Computed values

Within r2SCAN+rVV10, Ag2MgSnTe4 (space group I-4) is found to have an electron density of states mass of 0.15 m_e, an effective density of conduction states at 300 K of 1.5e+18 per cm³, a distance to the next conduction band of 1.35 eV, a hole mass of 0.57 m_e, a hole density of states mass of 0.72 m_e and an effective density of valence states at 300 K of 1.5e+19 per cm³. Within r2SCAN+rVV10, C<sub>15</sub>H<sub>17</sub>NO<sub>3</sub> (space group P2<sub>1</sub>, No. 4) is found to have an electron density of states mass of 3.2 m_e, an effective density of conduction states at 300 K of 1.5e+20 per cm³, a distance to the next conduction band of 0.07 eV, a hole mass of 36 m_e, a hole density of states mass of 17 m_e and an effective density of valence states at 300 K of 1.7e+21 per cm³. Within r²SCAN, Ag<sub>2</sub>SrSiSe<sub>2</sub>S<sub>2</sub> (space group C2, No. 5) is found to have an electron density of states mass of 0.27 m_e, an effective density of conduction states at 300 K of 3.5e+18 per cm³, a distance to the next conduction band of 1.40 eV, a hole mass of 0.41 m_e, a hole density of states mass of 0.43 m_e and an effective density of valence states at 300 K of 7.1e+18 per cm³. CeAgCsCl<sub>6</sub> (space group P-31c, No. 163) was studied in r2SCAN+rVV10, where its electron density of states mass equals 40 m_e, its effective density of conduction states at 300 K equals 6.2e+21 per cm³, its distance to the next conduction band equals 0.00 eV, its hole mass equals 26 m_e, its hole density of states mass equals 17 m_e and its effective density of valence states at 300 K equals 1.7e+21 per cm³. Within r²SCAN, Fr<sub>2</sub>AgCmF<sub>6</sub> (space group Fm-3m, No. 225) is found to have an electron density of states mass of 0.26 m_e, an effective density of conduction states at 300 K of 3.3e+18 per cm³, a distance to the next conduction band of its spin of 2.74 eV, a distance to the conduction bottom of the other spin of 0.14 eV, a hole mass of 2.0 m_e and a hole density of states mass of 8.6 m_e. In<sub>2</sub>Zn<sub>2</sub>O<sub>5</sub> (space group P6<sub>3</sub>/mmc, No. 194) was studied in r²SCAN, where its electron density of states mass equals 0.19 m_e, its effective density of conduction states at 300 K equals 2.2e+18 per cm³, its distance to the next conduction band equals 0.55 eV, its hole mass equals 3.0 m_e, its hole density of states mass equals 5.3 m_e and its effective density of valence states at 300 K equals 3.1e+20 per cm³. Within r2SCAN+U, CaFeVP<sub>4</sub>O<sub>14</sub> (space group P1, No. 1) is found to have an electron density of states mass of 15 m_e, an effective density of conduction states at 300 K of 1.5e+21 per cm³, a distance to the next conduction band of its spin of 0.01 eV, a distance to the conduction bottom of the other spin of 0.81 eV, a hole density of states mass of 21 m_e and an effective density of valence states at 300 K of 2.5e+21 per cm³. Within r²SCAN, SrGa2O4 (space group I-42d) is found to have an electron density of states mass of 0.35 m_e, an effective density of conduction states at 300 K of 5.3e+18 per cm³, a distance to the next conduction band of 2.32 eV, a hole mass of 6.2 m_e, a hole density of states mass of 11 m_e and an effective density of valence states at 300 K of 9.3e+20 per cm³. AgSr<sub>2</sub>O<sub>2</sub>F (space group R-3m, No. 166) was studied in r²SCAN, where its electron density of states mass equals 0.82 m_e, its effective density of conduction states at 300 K equals 1.9e+19 per cm³, its distance to the next conduction band equals 2.24 eV, its hole mass equals 7.4 m_e, its hole density of states mass equals 30 m_e and its effective density of valence states at 300 K equals 4.1e+21 per cm³. Sr2InRh3O8 (space group R3m) was studied in r²SCAN, where its electron density of states mass equals 2.6 m_e, its effective density of conduction states at 300 K equals 1.1e+20 per cm³, its distance to the next conduction band equals 0.25 eV, its hole mass equals 3.9 m_e, its hole density of states mass equals 10 m_e and its effective density of valence states at 300 K equals 8e+20 per cm³. Within r²SCAN, Ag<sub>2</sub>HoGdO<sub>4</sub> (space group P-3m1, No. 164) is found to have an electron density of states mass of 0.66 m_e, an effective density of conduction states at 300 K of 1.3e+19 per cm³, a distance to the next conduction band of its spin of 0.70 eV, a hole mass of 2.8 m_e, a hole density of states mass of 13 m_e and an effective density of valence states at 300 K of 1.1e+21 per cm³. monoclinic gallium oxide was studied in r²SCAN, where its electron density of states mass equals 0.26 m_e, its effective density of conduction states at 300 K equals 3.4e+18 per cm³, its distance to the next conduction band equals 3.26 eV, its hole mass equals 3.5 m_e, its hole density of states mass equals 7.6 m_e and its effective density of valence states at 300 K equals 5.2e+20 per cm³.